Simulation summary

cobalt indium tin antimonide Co$_{2}$In$_{2}$SnSb (space group Cm)
functional: PBEsol+DMFT
electronic heat capacity coefficient γ: 14.514 mJ/(mol K²)

zirconium phosphide ZrP (space group Fm$\bar{3}$m)
functional: PET-OMAD-S (machine-learned potential)
mean linear thermal expansion coefficient at 300 K: 9.924 10⁻⁶/K
mean Grüneisen parameter at 300 K: 1.997
heat capacity at constant pressure at 300 K: 45.38 J/(mol K)
entropy at 298.15 K: 57.52 J/(mol K)

ordered W$_{0.25}$Mo$_{0.75}$Cr (space group Pmmm)
functional: DFT-r2SCAN
energy above hull: 173 meV/atom
cohesive energy: 4.68 eV/atom
states at Fermi level: 0.46 per eV per atom
unenhanced Sommerfeld coefficient: 2.20 mJ/(mol K²)
density: 10.34 g/cm³

Hf8C5N3 (space group R-3m)
functional: DFT-r2SCAN
energy above hull: 5 meV/atom
cohesive energy: 7.92 eV/atom
states at Fermi level: 0.20 per eV per atom
unenhanced Sommerfeld coefficient: 7.5 mJ/(mol K²)
density: 13.05 g/cm³
formation energy with spin-orbit coupling: -1.454 eV/atom

PbThMo10Re2Se6S10 (space group P-1), element: Th
functional: r2SCAN, harmonic
ratio of the lowest phonon gap's upper edge to its lower (1 if there is no gap) by r2SCAN: 1.17
zero-point energy by r2SCAN: 41.6 meV per atom
vibrational entropy at 298 K by r2SCAN: 840 J/(mol K)
mean frequency of Th's vibrations by r2SCAN: 65 cm⁻¹
mean force constant of Th by r2SCAN: 78 N/m
root-mean-square displacement of Th along one axis at 0 K by r2SCAN: 0.0399 Å

YNiAl11 (space group C2/m)
functional: DFT-r2SCAN
energy above hull: 83 meV/atom
cohesive energy: 3.91 eV/atom
states at Fermi level: 0.45 per eV per atom
unenhanced Sommerfeld coefficient: 13.7 mJ/(mol K²)
density: 3.45 g/cm³

CsLiLaRuO$_{6}$ (space group F$\bar{4}$3m)
functional: PBEsol+DMFT
electronic heat capacity coefficient γ: 23.28 mJ/(mol K²)

intermetallic TiPt$_{3}$CuAg (space group Pm)
functional: PBEsol+DMFT
electronic heat capacity coefficient γ: 6.450 mJ/(mol K²)

calcium nickel zinc germanide Ca$_{2}$Ni$_{4}$ZnGe$_{3}$ (space group P$\bar{4}$m2)
functional: DFT-r2SCAN
energy above hull: 19 meV/atom
cohesive energy: 4.08 eV/atom
states at Fermi level: 0.58 per eV per atom
unenhanced Sommerfeld coefficient: 13.6 mJ/(mol K²)
density: 6.17 g/cm³

Y2Cu2Ag (space group Cmmm)
functional: DFT-r2SCAN
energy above hull: 7 meV/atom
cohesive energy: 4.05 eV/atom
states at Fermi level: 0.67 per eV per atom
unenhanced Sommerfeld coefficient: 7.85 mJ/(mol K²)
density: 6.73 g/cm³

Sr2PtZn3Ge4 (space group P-4m2)
functional: DFT-r2SCAN
energy above hull: 54 meV/atom
cohesive energy: 3.41 eV/atom
states at Fermi level: 0.30 per eV per atom
unenhanced Sommerfeld coefficient: 7.1 mJ/(mol K²)
density: 7.09 g/cm³
formation energy with spin-orbit coupling: -0.484 eV/atom

TiCu2Zn (space group Fm-3m)
functional: DFT-PBEsol
lowest optical phonon at the zone centre (negative if imaginary): 153.9 cm⁻¹
mean linear thermal expansion coefficient at 300 K: 12.82 10⁻⁶/K
mean Grüneisen parameter at 300 K: 1.865
heat capacity at constant pressure at 300 K: 96.84 J/(mol K)
entropy at 298.15 K: 130.84 J/(mol K)